DFT results

## MnRh₅Ir₂ in I4/mmm, #139
DFT-r2SCAN results
elastic stiffness constant C11: 431 GPa
elastic stiffness constant C12: 193 GPa
elastic stiffness constant C13: 179 GPa
elastic stiffness constant C33: 402 GPa
elastic stiffness constant C44: 180 GPa
elastic stiffness constant C66: 200 GPa

## K3HS2O8 in C2/c
DFT-r2SCAN results
elastic stiffness constant C44: 19.0 GPa
elastic stiffness constant C55: 16.4 GPa
elastic stiffness constant C66: 12.2 GPa
elastic stiffness constant C15: 0.3 GPa
elastic stiffness constant C25: 6.3 GPa
elastic stiffness constant C35: -2.0 GPa

## V2OF5 in P1
r2SCAN+U results
elastic stiffness constant C45: 6.1 GPa
elastic stiffness constant C46: -1.3 GPa
elastic stiffness constant C56: 0.7 GPa

## NiSiSe₃ in C2/m, #12
r2SCAN+rVV10 results
elastic stiffness constant C11: 32.8 GPa
elastic stiffness constant C12: 10.4 GPa
elastic stiffness constant C13: 14.7 GPa
elastic stiffness constant C22: 165 GPa
elastic stiffness constant C23: 11.5 GPa
elastic stiffness constant C33: 23.8 GPa